Simulation summary

orthorhombic Ga₅NAs₄ [Imm2, orthorhombic] by DFT-PBEsol -> unit cell volume 398.8 Å³, number of atoms in the cell 20, volume per atom 19.94 Å³
zinc-blende CdTe [F-43m] by DFT-PBEsol -> unit cell volume (8 atoms) 274.8 Å³, volume per atom 34.35 Å³
Co3Mn7O16 [Pm] by r2SCAN+U -> unit cell volume 266.8 Å³, number of formula units Z 1
monoclinic Na₂Ti₅Se₈ [Cm, monoclinic] by DFT (r2SCAN) -> unit cell volume (Z = 2) 629.4 Å³, volume per atom 20.98 Å³
tetragonal BaInP [P4/nmm, tetragonal] by PET-MAD-S 1.6 (machine-learned potential) -> unit cell volume 200.4 Å³, number of formula units Z 2, volume per atom 33.40 Å³
tetragonal MgAg₂Ga [P4/mmm, tetragonal] by DFT (r2SCAN) -> unit cell volume 69.68 Å³, number of formula units Z 1
monoclinic Ca₈Ga₂Si [C2/m, monoclinic] by MACE-MPA-0 (machine-learned potential) -> unit cell volume 661.2 Å³, number of formula units Z 2, volume per atom 30.05 Å³
rhombohedral YBiO₃ [R3c, rhombohedral] by rev-vdW-DF2 -> unit cell volume (hexagonal axes) 469.2 Å³, number of atoms in the cell 30
C18H30CdN4O6S2 [P-1] by r2SCAN+rVV10 -> unit cell volume (Z = 1) 538.0 Å³, volume per atom 8.820 Å³
monoclinic ordered In₀.₅Ga₀.₅Se [C2/c, monoclinic] by DFT-PBEsol -> unit cell volume 394.1 Å³, number of atoms in the cell 16
cubic PdCd [Pm3̄m, cubic] by PET-MAD-S 1.6 (machine-learned potential) -> unit cell volume (2 atoms) 33.59 Å³
monoclinic Y(CN₂)F [P2₁/m, monoclinic] by DFT (r2SCAN) -> unit cell volume 121.5 Å³, number of formula units Z 2
monoclinic La₃Ir₂In₃ [C2/m, monoclinic] by DFT (r2SCAN) -> unit cell volume 422.2 Å³, number of atoms in the cell 16
EuCdB5O10 [P21/c] by DFT (r2SCAN) -> unit cell volume (68 atoms) 650.8 Å³
AgO [C2/c] by MACE-MPA-0 (machine-learned potential) -> unit cell volume 255.1 Å³, number of atoms in the cell 16, volume per atom 15.95 Å³
CrNb2Te6 [C2/m] by r2SCAN+rVV10 -> unit cell volume 484.9 Å³, number of formula units Z 2